Formula & Symmetry & Case & measured & Theory & Calculated band gap [eV] \\
\hline
NaAuTe$_{2}$ & P2$_{1}$/c & - & - & HSE06 & 0.08 \\
ordered Sc$_{0.5}$Al$_{0.5}$N & P4/mmm & biaxially strained by +0.8% in the (110) plane & - & GW (G₀W₀@PBEsol) & 1.85 \\
Nb2WCrN4 & Amm2 & +1% biaxial strain in the (001) plane & - & PBE & 0.00 \\
Ti4Ta3VC8 & C2/m & +2.4% uniaxial strain along [001] & - & LDA & 0.00 \\
C15 LaOs$_{2}$ & Fd$\bar{3}$m & - & band gap 0 eV (C15, a metal, no gap) & PBE & 0.00 \\
CsBiF$_{6}$ & Fm$\bar{3}$m & - & - & r2SCAN & 4.34 \\
SnWO4 & Pnna & - & band gap 1.7 eV (α, approximate) & HSE06 & 2.10 \\
FeVF$_{6}$ & R$\bar{3}$ & - & - & r2SCAN & 0.24 \\
ordered Sn$_{0.5}$Ge$_{0.5}$S$_{2}$ & - & two-dimensional crystal & - & PBEsol & 0.95 \\
BiInSe$_{2}$I & R3m & - & - & DD-r2SCANH with spin-orbit coupling & 0.84 \\
TlIn$_{2}$Br$_{3}$ & Cmcm & - & - & DD-RSH-CAM with spin-orbit coupling & 1.98 \\
Rb2TiP2 & Ibam & - & - & r2SCAN & 0.65 \\
FeGa$_{2}$Se$_{4}$ & I$\bar{4}$2m & - & - & r2SCAN & 0.62 \\
KAcF$_{4}$ & P4/mmm & - & - & GW (G₀W₀@r2SCAN) & 10.50 \\
BaGaSbO & Pmn2$_{1}$ & - & - & HSE06 & 1.52 \\
orthorhombic Sr2Si & Pnma & start: r²SCAN & - & GW (G₀W₀@r2SCAN) & 0.94 \\
zinc-blende ZnO & - & -1.5% [111] uniaxial strain & unstrained ZnO (zinc blende, F-43m): band gap 3.27 eV & PBE0 & 3.07 \\
cubic VFeSb & - & - & - & HSE06 & 0.00 \\
ordered Mg$_{0.5}$Hg$_{0.5}$S & P$\bar{4}$m2 & uniaxial strain ∥ [001]: -3%, transverse dimensions constant & - & PBE0 & 2.95 \\
Y$_{4}$MnCr$_{3}$O$_{14}$ & R$\bar{3}$m & - & - & r2SCAN+U & 0.69 \\
Zn$_{2}$SeCl$_{2}$ & I$\bar{4}$m2 & - & - & r2SCAN+D4 & 2.50 \\
Na4H3I & Pm-3m & - & - & LDA & 2.76 \\
KBrF$_{2}$ & R$\bar{3}$m & - & - & HSE06 & 4.38 \\
LiMgH$_{3}$ & R3c & - & - & r2SCAN & 4.68 \\